{"formula": "Sr2ZrSnO6", "sg": "Fm-3m", "xc": "DFT (PBE)", "volume of the unit cell [Å³]": 568.0, "number of atoms in the cell": 40}
{"formula": "ZnSi", "sg": "#166", "xc": "r2SCAN+D3(BJ)-ATM", "cell volume V (hexagonal axes) [Å³]": 171.3, "number of atoms in the cell": 12}
{"formula": "SrCu₂Zn₃", "sg": "#191", "xc": "r2SCAN meta-GGA", "unit cell volume [Å³]": 103.1, "number of formula units Z": 1}
{"formula": "MoSn2O6", "sg": "P42/mnm", "xc": "r2SCAN meta-GGA", "unit cell volume (18 atoms) [Å³]": 214.6}
{"formula": "Zn₃Se₂Te", "sg": "#44", "xc": "DFT (PBEsol)", "unit cell volume (12 atoms) [Å³]": 289.4}
{"formula": "rhombohedral chromium(III) sulfide", "xc": "r2SCAN meta-GGA", "volume of the conventional unit cell (hexagonal axes, 30 atoms) [Å³]": 516.6}
{"formula": "Ti₃NbZn₈", "sg": "#156", "xc": "r2SCAN meta-GGA", "volume of the conventional unit cell [Å³]": 177.8, "number of formula units Z": 1, "volume per atom [Å³]": 14.82}
{"formula": "fcc iron", "sg": "#225", "xc": "MACE-MPA-0 (machine-learned potential)", "remark": "not the ground state", "unit-cell volume (4 atoms) [Å³]": 41.18}
{"formula": "In5AlP3Sb3", "sg": "Amm2", "xc": "DFT (PBEsol)", "unit cell volume (24 atoms) [Å³]": 565.1}
{"formula": "high-pressure delta-vanadium pentoxide", "xc": "r2SCAN meta-GGA", "cell volume V [Å³]": 285.2, "number of atoms in the cell": 28}
{"formula": "ZrAgAl", "sg": "Imma", "xc": "AM05", "unit cell volume (Z = 4) [Å³]": 214.6}
{"formula": "HfPo₂O₆", "sg": "#71", "xc": "HSE06 hybrid DFT", "unit cell volume [Å³]": 222.8, "number of atoms in the cell": 18}
{"formula": "ScRhGe", "sg": "P-62m", "xc": "HSE06 hybrid DFT", "conventional cell volume (9 atoms) [Å³]": 146.7, "volume per atom [Å³]": 16.30}
{"formula": "Ca₂AuP", "sg": "#225", "xc": "SOGGA11", "unit-cell volume [Å³]": 382.2, "number of atoms in the cell": 16}
{"formula": "Ti₂SiC MAX phase", "xc": "DFT (PBEsol)", "unit-cell volume (Z = 2) [Å³]": 100.9, "volume per atom [Å³]": 12.62}
{"formula": "CaNiGe", "sg": "P4/nmm", "xc": "r2SCAN meta-GGA", "unit cell volume (6 atoms) [Å³]": 114.5}
{"formula": "NbCoGe", "sg": "#129", "xc": "DFT (PBEsol)", "cell volume V (Z = 2) [Å³]": 83.44, "volume per atom [Å³]": 13.91}
{"formula": "alabandite (manganese sulfide)", "xc": "r2SCAN meta-GGA", "remark": "not the ground state", "cell volume [Å³]": 142.0, "number of formula units Z": 4}
{"formula": "Pb₄SSe₃", "sg": "#123", "xc": "DFT (PBEsol)", "unit cell volume [Å³]": 222.0, "number of atoms in the cell": 8}
{"formula": "YErFe₂O₆", "sg": "#26", "xc": "PBE+U", "volume of the conventional unit cell (Z = 2) [Å³]": 229.0}
{"formula": "1T-SnSe2", "sg": "P-3m1", "xc": "DFT-LDA", "cell volume V (3 atoms) [Å³]": 73.38}
{"formula": "SnSi₂CGe₂", "sg": "#44", "xc": "DFT (PBE)", "unit-cell volume (12 atoms) [Å³]": 235.9, "volume per atom [Å³]": 19.66}
{"formula": "Al₃GaSb₂As₂", "sg": "#25", "xc": "SevenNet-l3i5 (machine-learned potential)", "unit cell volume [Å³]": 216.6, "number of formula units Z": 1}
{"formula": "NbGeSb", "sg": "#129", "xc": "r2SCAN meta-GGA", "volume of the unit cell [Å³]": 114.8, "number of atoms in the cell": 6}